DFT results

With r²SCAN+SOC, we obtain for MnCuGaAl (space group Pmmm) a magnetocrystalline anisotropy energy per unit volume of 0.047 MJ/m³, a magneto-crystalline anisotropy energy E_MCA of 0.016 meV per magnetic atom, an anisotropy field Ba of 0.19 T, a magnetic hardness parameter κ of 0.38, a theoretical (BH)_max of 67 kJ/m³ and a spin magnetization of 0.63 T.

Calculations on Zr2RuRh (space group P4/mmm) with r2SCAN yield a bulk modulus of 182 GPa.

With a search for hops corrected in HSE06 (with a learned potential, which alone relaxed some or all structures), we obtain for YScO3 (space group Pnma) (remark: here with no correction for the supercell's size) a V_O diffusion barrier E_mig for transport in all three directions at the HSE06 level of 0.55 eV.

Calculations on hole carriers in CoTaTe2 (space group P3m1) with r²SCAN+SOC (remark: The undoped crystal's own electrons and holes change the coefficient by 10 μV/K or more up to 10¹⁹ per cm³ at 600 K and up to 10²⁰ at 900 K, and the second set's often at heavier doping and lower temperature too. Those values hang on the gap, and on giving electrons and holes the same relaxation time. r2SCAN usually makes a gap too narrow. HSE06 gives these bands a gap of 0.70 eV) yield a thermoelectric power at 900 K and a carrier density of 1e+18 cm⁻³ of 26 uV/K, a thermoelectric power at 900 K and a carrier density of 1e+19 cm⁻³ of 66 uV/K, a thermoelectric power at 900 K and a carrier density of 1e+20 cm⁻³ of 233 uV/K and a thermoelectric power at 900 K and a carrier density of 1e+21 cm⁻³ of 124 uV/K.

With HSE06, we obtain for YMoO4 (space group C2/c) a largest sphere-integrated Mo moment magnitude of 0.47 μB.

Calculations on Cs3Pb4Cl12 (space group Im-3) with r²SCAN+rVV10 yield a CIELAB lightness L* of 37, a CIELAB a* (+ red, − green) of -5, a colour coordinate b* of 0.00 and a metric chroma C*ab of 5.

Calculations on Pb2MoO3F4 (space group Cc) with r2SCAN yield a formation energy per atom of -2.36 eV/atom.

With r2SCAN, we obtain for ZrTi4In3 (space group P4/mmm) a reflectance at 450 nm of 50 %, a reflectance at 550 nm of 52 %, a reflectance at 633 nm of 54 % and a reflectance at 650 nm of 53 %.

Calculations on CdBe2Se3 (space group Fdd2) with r2SCAN yield a Cd-projected mean phonon frequency of 109 1/cm, a Be-projected mean phonon frequency of 433 1/cm and a Se-projected mean phonon frequency of 161 1/cm.

With r²SCAN+rVV10 with HSE06 band edges, we obtain for monolayer Bi2Se3 on Td-MoTe2 (remark: this method failed a lab check: a barrier's change between two contacts, against spectra) a p-type Schottky barrier height of 1.349 eV.

Calculations on Ca2BiS (space group R-3m) with r²SCAN+rVV10 yield an interband imaginary permittivity ε″ at 0.5 eV of 0.06, an interband imaginary permittivity ε″ at 0.75 eV of 0.91, an interband imaginary permittivity ε″ at 1 eV of 5.8, an interband imaginary permittivity ε″ at 1.25 eV of 6.7, an interband imaginary permittivity ε″ at 1.5 eV of 7.0 and an interband imaginary permittivity ε″ at 2 eV of 2.3.

Calculations on Ba4ZrRu3O12 (space group R-3m) with r2SCAN (remark: without LO-TO splitting) yield a highest optical phonon frequency at Γ of 800 1/cm.

With r2SCAN, we obtain for TaV3Mn4 (space group Pmmm) a local magnetic moment on Ta of -0.61 μB.

Calculations on filled skutterudite BaPt4Ge12 with r2SCAN yield a shortest Ge–Ge distance of 2.50 angstrom, a nearest-neighbour bond length d(Pt–Ge) of 2.52 angstrom and a nearest-neighbour bond length d(Ba–Ge) of 3.38 angstrom.

With HSE06+SOC, we obtain for holes in sulvanite Cu3NbSe4 (space group P-43m) a thermoelectric power at room temperature and a carrier density of 1e+18 cm⁻³ of 524 uV/K, a thermoelectric power at room temperature and a carrier density of 1e+19 cm⁻³ of 329 uV/K, a thermoelectric power at room temperature and a carrier density of 1e+20 cm⁻³ of 158 uV/K and a thermoelectric power at room temperature and a carrier density of 1e+21 cm⁻³ of 61 uV/K.

With r²SCAN+SOC, we obtain for La4N2S3 (space group C2/m) an intrinsic Seebeck coefficient at 900 K of -394 uV/K.

Calculations on Sr vacancy in SrCa3O4 (space group Pm-3m) with r²SCAN with HSE06 band edges yield a ZPL of the conduction-band-to-defect transition (initial charge state -1) of 3.48 eV, a reorganization energy for electron capture by the q = -1 defect of 0.84 eV, a mean phonon energy ħω for electron capture at q = -1 of 47 meV, a HR factor S, lower limit (e⁻ capture, charge state -1) of 17.9, a classical NMP barrier (e⁻ capture, initial charge state -1) of 2.06 eV and a luminescence band maximum for radiative capture of an electron by the defect with charge -1 of 2.63 eV.

Calculations on KFe2Al3Si2O10(OH)2 (space group P1) with r²SCAN+U yield an energy above the hull (EAH) of 0.0 meV per atom and a crystal density of 3.19 g/cm3. In experiments on KFe2Al3Si2O10(OH)2 (siderophyllite, C2/m), the density is 3.1 g/cm³.

With r²SCAN+rVV10, we obtain for C12H18ClIrO (space group P-1) an absolute value of the nuclear quadrupole coupling constant of chlorine of 42.2 MHz and a max. NQR freq. (Cl) of 21.1 MHz.

With r²SCAN+rVV10, we obtain for Ba3Ag3InTe6 (space group Cmc21) an energy above the hull (EAH) of 0.0 meV per atom, a cohesive energy of 3.73 eV/atom, a crystal density of 6.27 g/cm3 and a formation energy per atom including spin-orbit coupling of -1.119 eV/atom.

Calculations on GaAl4BAs6 (space group Cm) with LC-ωPBE yield a theoretical minimum direct energy gap of 5.795 eV.

With r²SCAN+rVV10, we obtain for Rb2MnTe2 (space group Ibam) an rms displacement of Rb along the a axis at 298 K of 0.175 angstrom, a √⟨u_b²⟩ of Rb at 298 K of 0.172 angstrom, a root mean square atomic displacement (Rb, ∥ c, 298 K) of 0.160 angstrom, an rms displacement of Mn along the a axis at 298 K of 0.142 angstrom, a √⟨u_b²⟩ of Mn at 298 K of 0.144 angstrom and a root mean square atomic displacement (Mn, ∥ c, 298 K) of 0.136 angstrom.

With r²SCAN+U, we obtain for RbAgPuBr6 (space group P-31c) an electron occupation of the 4p subshell per rubidium atom of 6.0, a VBM-referenced center of mass of the occupied Rb 4p partial DOS of -9.94 eV, an electron occupation of the 4d subshell per silver atom of 9.9, a VBM-referenced center of mass of the occupied Ag 4d partial DOS of -1.88 eV, an electron occupation of the 6d subshell per plutonium atom of 2.2 and an electron occupation of the 5f subshell per plutonium atom of 4.9.

With DD-RSH-CAM, we obtain for post-aragonite calcium carbonate (external pressure of 8 GPa) a theoretical Eg of 8.66 eV.

Calculations on the cubic ScSb(100)/orthorhombic SrCaGe(001) interface with r²SCAN+rVV10 yield a minimum interfacial distance of 2.81 angstrom and an interfacial dipole of 2.03 eV.

Calculations on NaMg2AlS4 (space group I-42m) with r2SCAN yield a formation energy per atom of -1.52 eV/atom.

With PBEsol, we obtain for ordered IrBiTe0.25Se0.75 (space group R3) a bulk modulus of 132 GPa.

With r2SCAN, we obtain for SrHfF6 (space group P21/c) an absolute value of the nuclear quadrupole coupling constant of hafnium of 1417 MHz and a max. NQR freq. (Hf) of 296 MHz.

With r2SCAN, we obtain for BaInAlF6 (space group P3m1) (remark: signs depend on the cell's orientation) a piezo constant e15 of -0.08 C/m2, a piezo constant e22 of -0.99 C/m2, a piezo constant e31 of 0.75 C/m2 and a piezo constant e33 of 1.45 C/m2.

Calculations on MgCdP2O7 (space group C2) with r²SCAN shifted to the HSE06 gap yield a photon energy at which the direct absorption coefficient reaches 1 μm⁻¹ of 6.42 eV, a theoretical absorption threshold measured from the band-gap energy of 0.65 eV, a photon energy at which the direct absorption coefficient reaches 10 μm⁻¹ of 7.50 eV, a direct optical absorption coefficient α at λ = 589 nm of 0.00 per μm and an ideal solar cell efficiency for a 0.5 μm thick absorber with direct absorption only of 0.0 %.

With r²SCAN+rVV10, we obtain for C10H7Br3N2O (space group P-1) a hole effective mass mh* at 25° from [100] of 5.1 m_e, a hole effective mass along a direction 13° from [011] of 11 m_e and an effective mass of holes at 22° to the ac-plane normal of 20 m_e.

Calculations on the (001) Y2MgZn4 surface (space group C2/m) (terminated by a half-occupied layer of Mg over Y) with r2SCAN yield a shift of the outer Mg atoms toward the vacuum, relative to the slab midplane of 0.01 angstrom.